Computed values

1. rhombohedral In2SeS (space group R3m), two-dimensional crystal, 1 layer: MACE-MPA-0+D3(BJ) (machine-learned potential) cleavage energy Ecl 0.25 J m⁻²
2. cubic Hf3AuN (hafnium gold nitride) (space group Pm-3m): r2SCAN net spin moment 0.00 μB/atom